{"compound": "monoclinic C₂N₄O₄Te₃", "space_group": "C2/c", "system": "[010] axis strained uniaxially by +1.2%", "method": "r2SCAN+D3(BJ)", "theoretical direct band gap [eV]": 0.792}
{"compound": "rhombohedral GeAs₂Te₄", "space_group": "R-3m", "system": "(0001) in-plane biaxial strain of +1%", "method": "optB88-vdW", "theoretical direct band gap [eV]": 0.250}
{"compound": "rhombohedral BiMg₂SbO₆", "space_group": "R-3", "method": "HISS", "theoretical direct band gap [eV]": 5.152, "hole eff. mass (directional harmonic avg.) [mₑ]": 1.915, "shear modulus (VRH average) [GPa]": 90.37, "isotropic Young's modulus in the Voigt–Reuss–Hill (VRH) scheme [GPa]": 229.8, "elastic modulus C11 [GPa]": 299.0, "elastic modulus C12 [GPa]": 112.0}
{"compound": "Mg2AsP7", "space_group": "P1", "system": "-3% uniaxial strain along [001], other dimensions held", "method": "B3LYP", "theoretical direct band gap [eV]": 1.656}
{"compound": "cubic PtTiSi", "space_group": "F-43m", "system": "(001) in-plane biaxial strain of +0.5%", "method": "GW (G0W0@r2SCAN)", "theoretical direct band gap [eV]": 2.333}
{"compound": "monoclinic HfSi₃O₈", "space_group": "C2/m", "method": "LDA", "theoretical direct band gap [eV]": 3.325}
{"compound": "monoclinic AgY₂NaSe₄", "space_group": "P2/m", "system": "under 4 GPa pressure", "method": "r2SCAN", "theoretical direct band gap [eV]": 2.219}
{"compound": "rhombohedral AlInPSb", "space_group": "R3m", "method": "HSE06", "theoretical direct band gap [eV]": 0.184}
{"compound": "monoclinic Al₂YScN₄", "space_group": "P2/m", "system": "in the ScInAl₂N₄ lattice", "method": "optB88-vdW", "theoretical direct band gap [eV]": 0.643}
{"compound": "trigonal Zn₅S₄Te", "space_group": "P3m1", "system": "uniaxial ε_[1-100] = -3%, ε⊥ = 0", "method": "HSE06", "theoretical direct band gap [eV]": 0.938, "E_strained − E_unstrained [meV/atom]": 6.949, "longitudinal stress in uniaxial tension (+) or compression (−) [GPa]": -3.487}
{"compound": "orthorhombic Pb₃Cd₂S₃Se₂", "space_group": "Imm2", "system": "in the Mg₂Pb₃S₃Se₂ lattice", "method": "HSE06", "theoretical direct band gap [eV]": 1.279}
{"compound": "triclinic PbSnCd₂P₃Sb", "space_group": "P1", "method": "HSE06", "theoretical direct band gap [eV]": 0.266}
{"compound": "ZnCdH4F8", "space_group": "F222", "method": "EV93", "theoretical direct band gap [eV]": 5.435}
{"compound": "Na3TaSe4", "space_group": "I-42m", "method": "PBEsol", "theoretical direct band gap [eV]": 2.486}
{"compound": "rhombohedral Zn₂Cd₃Se₂Te₃", "space_group": "R3m", "method": "r2SCAN", "theoretical direct band gap [eV]": 0.806}
{"compound": "rhombohedral Mg₅SSeTe₃", "space_group": "R3m", "system": "uniaxial ε_[1-100] = +2.4%, ε⊥ = 0", "method": "PBEsol", "theoretical direct band gap [eV]": 1.507}